Computed values

Task: estimate the SCAN result for MgB26 in P-4n2.
Answer: unit cell volume 399.1 Å³, number of formula units Z 2 and volume per atom 7.390 Å³